Compound; Symmetry; Case; Method; Remark; Result; experiment
monoclinic Rb2ZrCl2Br4; C2/m; in the unit cell of Rb2TiCl2Br4; PBEsol; -; "lowest Γ-point phonon frequency excluding acoustic modes (imaginary reported as negative) 12.32 cm^-1; one-third of the trace of the high-frequency dielectric tensor 3.727; isotropically averaged refractive index n(λ → ∞) 1.931"; -
orthorhombic BaMgIn2Ge; Imm2; -; PBEsol; -; "lowest Γ-point phonon frequency excluding acoustic modes (imaginary reported as negative) 15.61 cm^-1; e-ph coupling constant 0.629; electron mean free path λ (300 K) 3.643 nm"; -
rhombohedral Ca4N2ClI; R-3m; -; PBEsol; -; "lowest Γ-point phonon frequency excluding acoustic modes (imaginary reported as negative) 63.98 cm^-1; one-third of the trace of the high-frequency dielectric tensor 5.299; isotropically averaged refractive index n(λ → ∞) 2.302; linear birefringence (e-ray index minus o-ray index) -0.062"; -
orthorhombic NiAuIn; Imma; -; HSE06; -; lowest Γ-point phonon frequency excluding acoustic modes (imaginary reported as negative) 29.42 cm^-1; -
triclinic Lu3AuO6; P-1; -; r2SCAN; -; lowest Γ-point phonon frequency excluding acoustic modes (imaginary reported as negative) 87.11 cm^-1; -
BiGaTe3; Cmc21; -; HSE06+D3(BJ); -; lowest Γ-point phonon frequency excluding acoustic modes (imaginary reported as negative) 18.66 cm^-1; -
cubic Ba2LuPO6; Fm-3m; -; PBEsol; -; "lowest Γ-point phonon frequency excluding acoustic modes (imaginary reported as negative) 136.0 cm^-1; one-third of the trace of the high-frequency dielectric tensor 4.534; lattice thermal conductivity at room temperature, averaged over x, y and z 9.025 W/mK; direction-averaged lattice contribution to the thermal conductivity at room temperature with every element isotopically pure 9.058 W/mK; isotropically averaged refractive index n(λ → ∞) 2.129; linear birefringence (e-ray index minus o-ray index) 0.000"; -
tetragonal ZrTa3Si4Te4; I4mm; -; rVV10; -; lowest Γ-point phonon frequency excluding acoustic modes (imaginary reported as negative) 67.19 cm^-1; -
wurtzite AlP; -; P = 6 GPa; r2SCAN; -; "lowest Γ-point phonon frequency excluding acoustic modes (imaginary reported as negative) 101.3 cm^-1; lattice thermal conductivity at room temperature, averaged over x, y and z 98.19 W/mK; lattice thermal conductivity κ⊥ (normal to c) at room temperature 98.42 W/mK; lattice thermal conductivity in the c direction at room temperature 97.73 W/mK; direction-averaged lattice contribution to the thermal conductivity at room temperature with every element isotopically pure 98.19 W/mK"; "AlP (F-43m) at ambient pressure: thermal conductivity 0.9 W/(cm K) (300 K); AlP (cubic, F-43m) at ambient pressure: thermal conductivity 92 W/(m K); AlP (sphalerite, F-43m) at ambient pressure: thermal conductivity 92 W/(m K) (300 K)"
tetragonal ScAl4N5; I-4m2; -1.5% [100] uniaxial strain; r2SCAN; -; "lowest Γ-point phonon frequency excluding acoustic modes (imaginary reported as negative) 138.7 cm^-1; lattice thermal conductivity at room temperature, averaged over x, y and z 102.3 W/mK; lattice thermal conductivity κ⊥ (normal to c) at room temperature 132.4 W/mK; direction-averaged lattice contribution to the thermal conductivity at room temperature with every element isotopically pure 102.4 W/mK"; -
hexagonal CuCNSe; P63mc; -; r2SCAN; doubtful: two programs disagree under PBEsol; lowest Γ-point phonon frequency excluding acoustic modes (imaginary reported as negative) 20.12 cm^-1; -
Mg3RhPt2; P-3m1; -; PBEsol; -; lowest Γ-point phonon frequency excluding acoustic modes (imaginary reported as negative) 62.53 cm^-1; -